{"formula": "Ga₃Pd₄Y₂", "sg": "Cmce", "xc": "r2SCAN meta-GGA", "plasma frequency [eV]": 3.54, "rms Fermi velocity ⟨v_F²⟩^(1/2) [×10⁵ m/s]": 4.15, "ρ0 × λ [×10⁻¹⁶ Ω m²]": 17.4, "minimum plasma frequency [eV]": 3.51, "largest principal plasma frequency [eV]": 3.56, "resistivity–mean free path product along the best axis [×10⁻¹⁶ Ω m²]": 17.1}
{"formula": "Sn₃Sc₁₀Te₃", "sg": "P6̄2m", "xc": "r2SCAN meta-GGA", "plasma frequency [eV]": 1.85, "rms Fermi velocity ⟨v_F²⟩^(1/2) [×10⁵ m/s]": 2.41, "ρ0 × λ [×10⁻¹⁶ Ω m²]": 38.9, "minimum plasma frequency [eV]": 1.60, "largest principal plasma frequency [eV]": 2.28, "resistivity–mean free path product along the best axis [×10⁻¹⁶ Ω m²]": 27.5}
{"formula": "Pb₂AgK", "sg": "Cmcm", "xc": "r2SCAN meta-GGA", "plasma frequency [eV]": 3.26, "rms Fermi velocity ⟨v_F²⟩^(1/2) [×10⁵ m/s]": 7.14, "ρ0 × λ [×10⁻¹⁶ Ω m²]": 34.4, "minimum plasma frequency [eV]": 2.71, "largest principal plasma frequency [eV]": 3.56, "resistivity–mean free path product along the best axis [×10⁻¹⁶ Ω m²]": 28.8}
{"formula": "MoNb₃Ta₆", "sg": "P2₁/m", "xc": "r2SCAN meta-GGA", "plasma frequency [eV]": 5.13, "rms Fermi velocity ⟨v_F²⟩^(1/2) [×10⁵ m/s]": 3.96, "ρ0 × λ [×10⁻¹⁶ Ω m²]": 8.17, "minimum plasma frequency [eV]": 5.01, "largest principal plasma frequency [eV]": 5.25, "resistivity–mean free path product along the best axis [×10⁻¹⁶ Ω m²]": 7.64}
{"formula": "Pt₂VTi", "sg": "P4/mmm", "xc": "r2SCAN meta-GGA", "plasma frequency [eV]": 4.02, "rms Fermi velocity ⟨v_F²⟩^(1/2) [×10⁵ m/s]": 4.26, "ρ0 × λ [×10⁻¹⁶ Ω m²]": 14.4, "minimum plasma frequency [eV]": 3.71, "largest principal plasma frequency [eV]": 4.57, "resistivity–mean free path product along the best axis [×10⁻¹⁶ Ω m²]": 10.9}
{"formula": "TaRu₂Ba₃O₉", "sg": "P6₃/mmc", "xc": "r2SCAN meta-GGA", "plasma frequency [eV]": 0.76, "rms Fermi velocity ⟨v_F²⟩^(1/2) [×10⁵ m/s]": 1.14, "ρ0 × λ [×10⁻¹⁶ Ω m²]": 109, "minimum plasma frequency [eV]": 0.67, "largest principal plasma frequency [eV]": 0.80, "resistivity–mean free path product along the best axis [×10⁻¹⁶ Ω m²]": 98.5}
{"formula": "MgCu3Zn9", "sg": "C2/m", "xc": "r2SCAN meta-GGA", "plasma frequency [eV]": 5.61, "rms Fermi velocity ⟨v_F²⟩^(1/2) [×10⁵ m/s]": 8.42, "ρ0 × λ [×10⁻¹⁶ Ω m²]": 14.4, "minimum plasma frequency [eV]": 5.36, "largest principal plasma frequency [eV]": 5.96, "resistivity–mean free path product along the best axis [×10⁻¹⁶ Ω m²]": 12.6}
{"formula": "Pt₆MnCr", "sg": "P4/mmm", "xc": "r2SCAN meta-GGA", "plasma frequency [eV]": 3.41, "rms Fermi velocity ⟨v_F²⟩^(1/2) [×10⁵ m/s]": 2.28, "ρ0 × λ [×10⁻¹⁶ Ω m²]": 12.1, "minimum plasma frequency [eV]": 2.65, "largest principal plasma frequency [eV]": 3.73, "resistivity–mean free path product along the best axis [×10⁻¹⁶ Ω m²]": 10.2}
{"formula": "ZnPt₃Sr₃", "sg": "Cmcm", "xc": "r2SCAN meta-GGA", "plasma frequency [eV]": 3.26, "rms Fermi velocity ⟨v_F²⟩^(1/2) [×10⁵ m/s]": 5.04, "ρ0 × λ [×10⁻¹⁶ Ω m²]": 24.8, "minimum plasma frequency [eV]": 2.85, "largest principal plasma frequency [eV]": 3.44, "resistivity–mean free path product along the best axis [×10⁻¹⁶ Ω m²]": 21.7}
{"formula": "Co₅WTi₄", "sg": "P4/mmm", "xc": "r2SCAN meta-GGA", "plasma frequency [eV]": 3.58, "rms Fermi velocity ⟨v_F²⟩^(1/2) [×10⁵ m/s]": 3.45, "ρ0 × λ [×10⁻¹⁶ Ω m²]": 14.4, "minimum plasma frequency [eV]": 2.61, "largest principal plasma frequency [eV]": 3.98, "resistivity–mean free path product along the best axis [×10⁻¹⁶ Ω m²]": 11.7}
{"formula": "CaLa5Mg4", "sg": "P4/mmm", "xc": "r2SCAN meta-GGA", "plasma frequency [eV]": 2.29, "rms Fermi velocity ⟨v_F²⟩^(1/2) [×10⁵ m/s]": 2.85, "ρ0 × λ [×10⁻¹⁶ Ω m²]": 31.2, "minimum plasma frequency [eV]": 0.60, "largest principal plasma frequency [eV]": 2.77, "resistivity–mean free path product along the best axis [×10⁻¹⁶ Ω m²]": 21.7}
{"formula": "anticotunnite Mg₂Ge", "xc": "r2SCAN meta-GGA", "plasma frequency [eV]": 2.13, "rms Fermi velocity ⟨v_F²⟩^(1/2) [×10⁵ m/s]": 5.39, "ρ0 × λ [×10⁻¹⁶ Ω m²]": 63.5, "minimum plasma frequency [eV]": 1.78, "largest principal plasma frequency [eV]": 2.37, "resistivity–mean free path product along the best axis [×10⁻¹⁶ Ω m²]": 53.0}
{"formula": "Ti₂ScSe₄", "sg": "C2/m", "xc": "r2SCAN meta-GGA", "plasma frequency [eV]": 1.42, "rms Fermi velocity ⟨v_F²⟩^(1/2) [×10⁵ m/s]": 2.33, "ρ0 × λ [×10⁻¹⁶ Ω m²]": 57.9, "minimum plasma frequency [eV]": 0.48, "largest principal plasma frequency [eV]": 2.32, "resistivity–mean free path product along the best axis [×10⁻¹⁶ Ω m²]": 22.2}
{"formula": "SnY₆Te₃S₂", "sg": "C2/m", "xc": "r²SCAN+rVV10", "plasma frequency [eV]": 3.38, "rms Fermi velocity ⟨v_F²⟩^(1/2) [×10⁵ m/s]": 5.23, "ρ0 × λ [×10⁻¹⁶ Ω m²]": 23.2, "minimum plasma frequency [eV]": 2.43, "largest principal plasma frequency [eV]": 3.81, "resistivity–mean free path product along the best axis [×10⁻¹⁶ Ω m²]": 18.6}
{"formula": "In₂ZnY₆", "sg": "P6̄2m", "xc": "r2SCAN meta-GGA", "plasma frequency [eV]": 2.99, "rms Fermi velocity ⟨v_F²⟩^(1/2) [×10⁵ m/s]": 4.12, "ρ0 × λ [×10⁻¹⁶ Ω m²]": 23.9, "minimum plasma frequency [eV]": 1.26, "largest principal plasma frequency [eV]": 4.87, "resistivity–mean free path product along the best axis [×10⁻¹⁶ Ω m²]": 9.37}
{"formula": "Ir₂RhCo₂", "sg": "Cmmm", "xc": "r2SCAN meta-GGA", "plasma frequency [eV]": 4.51, "rms Fermi velocity ⟨v_F²⟩^(1/2) [×10⁵ m/s]": 3.15, "ρ0 × λ [×10⁻¹⁶ Ω m²]": 8.73, "minimum plasma frequency [eV]": 2.56, "largest principal plasma frequency [eV]": 5.82, "resistivity–mean free path product along the best axis [×10⁻¹⁶ Ω m²]": 5.92}
{"formula": "Sn₃RhLa", "sg": "P2/m", "xc": "r2SCAN meta-GGA", "plasma frequency [eV]": 3.64, "rms Fermi velocity ⟨v_F²⟩^(1/2) [×10⁵ m/s]": 5.20, "ρ0 × λ [×10⁻¹⁶ Ω m²]": 21.2, "minimum plasma frequency [eV]": 2.62, "largest principal plasma frequency [eV]": 4.25, "resistivity–mean free path product along the best axis [×10⁻¹⁶ Ω m²]": 16.2}
{"formula": "Ga₂Co₄LaCa₂", "sg": "C2/m", "xc": "r2SCAN meta-GGA", "plasma frequency [eV]": 2.97, "rms Fermi velocity ⟨v_F²⟩^(1/2) [×10⁵ m/s]": 3.53, "ρ0 × λ [×10⁻¹⁶ Ω m²]": 23.3, "minimum plasma frequency [eV]": 1.93, "largest principal plasma frequency [eV]": 3.97, "resistivity–mean free path product along the best axis [×10⁻¹⁶ Ω m²]": 14.3}
{"formula": "ScNi4Ga", "sg": "Cmmm", "xc": "r2SCAN meta-GGA", "plasma frequency [eV]": 3.94, "rms Fermi velocity ⟨v_F²⟩^(1/2) [×10⁵ m/s]": 3.80, "ρ0 × λ [×10⁻¹⁶ Ω m²]": 13.0, "minimum plasma frequency [eV]": 3.81, "largest principal plasma frequency [eV]": 4.11, "resistivity–mean free path product along the best axis [×10⁻¹⁶ Ω m²]": 11.8}
{"formula": "Cu₃Te₂", "sg": "P4̄2₁m", "xc": "r2SCAN meta-GGA", "plasma frequency [eV]": 2.83, "rms Fermi velocity ⟨v_F²⟩^(1/2) [×10⁵ m/s]": 2.82, "ρ0 × λ [×10⁻¹⁶ Ω m²]": 18.9, "minimum plasma frequency [eV]": 2.59, "largest principal plasma frequency [eV]": 2.94, "resistivity–mean free path product along the best axis [×10⁻¹⁶ Ω m²]": 17.4}
{"formula": "PdAu15", "sg": "P-6m2", "xc": "r2SCAN meta-GGA", "plasma frequency [eV]": 7.71, "rms Fermi velocity ⟨v_F²⟩^(1/2) [×10⁵ m/s]": 12.0, "ρ0 × λ [×10⁻¹⁶ Ω m²]": 10.2, "minimum plasma frequency [eV]": 7.68, "largest principal plasma frequency [eV]": 7.73, "resistivity–mean free path product along the best axis [×10⁻¹⁶ Ω m²]": 10.2}
{"formula": "Ga₅Pd₅La₂", "sg": "Pmmm", "xc": "r2SCAN meta-GGA", "plasma frequency [eV]": 4.48, "rms Fermi velocity ⟨v_F²⟩^(1/2) [×10⁵ m/s]": 5.27, "ρ0 × λ [×10⁻¹⁶ Ω m²]": 14.1, "minimum plasma frequency [eV]": 4.38, "largest principal plasma frequency [eV]": 4.54, "resistivity–mean free path product along the best axis [×10⁻¹⁶ Ω m²]": 13.4}
{"formula": "Al₈Zn₂V", "sg": "C2/m", "xc": "r2SCAN meta-GGA", "plasma frequency [eV]": 4.22, "rms Fermi velocity ⟨v_F²⟩^(1/2) [×10⁵ m/s]": 5.41, "ρ0 × λ [×10⁻¹⁶ Ω m²]": 16.7, "minimum plasma frequency [eV]": 3.64, "largest principal plasma frequency [eV]": 4.50, "resistivity–mean free path product along the best axis [×10⁻¹⁶ Ω m²]": 14.8}
{"formula": "NiCo₃As₄", "sg": "Pm", "xc": "r2SCAN meta-GGA", "plasma frequency [eV]": 4.08, "rms Fermi velocity ⟨v_F²⟩^(1/2) [×10⁵ m/s]": 4.97, "ρ0 × λ [×10⁻¹⁶ Ω m²]": 16.1, "minimum plasma frequency [eV]": 3.36, "largest principal plasma frequency [eV]": 4.80, "resistivity–mean free path product along the best axis [×10⁻¹⁶ Ω m²]": 11.3}
{"formula": "V3MoFe2", "sg": "Cmmm", "xc": "r2SCAN meta-GGA", "plasma frequency [eV]": 4.03, "rms Fermi velocity ⟨v_F²⟩^(1/2) [×10⁵ m/s]": 3.42, "ρ0 × λ [×10⁻¹⁶ Ω m²]": 11.8, "minimum plasma frequency [eV]": 3.90, "largest principal plasma frequency [eV]": 4.17, "resistivity–mean free path product along the best axis [×10⁻¹⁶ Ω m²]": 11.1}
{"formula": "Mo₄Nb₂Si₅", "sg": "Ibam", "xc": "r2SCAN meta-GGA", "plasma frequency [eV]": 2.74, "rms Fermi velocity ⟨v_F²⟩^(1/2) [×10⁵ m/s]": 2.67, "ρ0 × λ [×10⁻¹⁶ Ω m²]": 18.9, "minimum plasma frequency [eV]": 1.83, "largest principal plasma frequency [eV]": 3.49, "resistivity–mean free path product along the best axis [×10⁻¹⁶ Ω m²]": 12.7}
{"formula": "Bi₃Sn₂Ba₃", "sg": "C2/m", "xc": "r²SCAN+rVV10", "plasma frequency [eV]": 2.81, "rms Fermi velocity ⟨v_F²⟩^(1/2) [×10⁵ m/s]": 4.83, "ρ0 × λ [×10⁻¹⁶ Ω m²]": 33.4, "minimum plasma frequency [eV]": 1.92, "largest principal plasma frequency [eV]": 3.93, "resistivity–mean free path product along the best axis [×10⁻¹⁶ Ω m²]": 18.5}
{"formula": "BaSrRuO4", "sg": "I4mm", "xc": "r2SCAN meta-GGA", "plasma frequency [eV]": 2.40, "rms Fermi velocity ⟨v_F²⟩^(1/2) [×10⁵ m/s]": 3.64, "ρ0 × λ [×10⁻¹⁶ Ω m²]": 33.0, "minimum plasma frequency [eV]": 0.51, "largest principal plasma frequency [eV]": 2.92, "resistivity–mean free path product along the best axis [×10⁻¹⁶ Ω m²]": 22.5}
{"formula": "BiPt₉Zr₂", "sg": "P4/mmm", "xc": "r2SCAN meta-GGA", "plasma frequency [eV]": 2.25, "rms Fermi velocity ⟨v_F²⟩^(1/2) [×10⁵ m/s]": 3.26, "ρ0 × λ [×10⁻¹⁶ Ω m²]": 34.2, "minimum plasma frequency [eV]": 1.57, "largest principal plasma frequency [eV]": 2.52, "resistivity–mean free path product along the best axis [×10⁻¹⁶ Ω m²]": 27.0}
{"formula": "Pd₄NiCa₂Ge₃", "sg": "P4̄m2", "xc": "r2SCAN meta-GGA", "plasma frequency [eV]": 4.15, "rms Fermi velocity ⟨v_F²⟩^(1/2) [×10⁵ m/s]": 4.47, "ρ0 × λ [×10⁻¹⁶ Ω m²]": 13.3, "minimum plasma frequency [eV]": 2.70, "largest principal plasma frequency [eV]": 4.71, "resistivity–mean free path product along the best axis [×10⁻¹⁶ Ω m²]": 10.5}
{"formula": "ThEuGe₂O₇", "sg": "C2", "xc": "r2SCAN meta-GGA", "plasma frequency [eV]": 0.53, "rms Fermi velocity ⟨v_F²⟩^(1/2) [×10⁵ m/s]": 1.27, "ρ0 × λ [×10⁻¹⁶ Ω m²]": 468, "minimum plasma frequency [eV]": 0.52, "largest principal plasma frequency [eV]": 0.56, "resistivity–mean free path product along the best axis [×10⁻¹⁶ Ω m²]": 428}
{"formula": "TaNb2", "sg": "Cmmm", "xc": "r2SCAN meta-GGA", "plasma frequency [eV]": 7.60, "rms Fermi velocity ⟨v_F²⟩^(1/2) [×10⁵ m/s]": 5.43, "ρ0 × λ [×10⁻¹⁶ Ω m²]": 4.94, "minimum plasma frequency [eV]": 7.13, "largest principal plasma frequency [eV]": 8.37, "resistivity–mean free path product along the best axis [×10⁻¹⁶ Ω m²]": 4.07}